Calculated properties

Calculations on KLiMnO2 (space group C2/m) with r²SCAN yield a MFA critical temperature Tc of 798 K, a Weiss temperature θW of -782 K, a spin wave (SW) bandwidth WSW of 84 meV and a maximum spin-wave velocity of 29 km s⁻¹.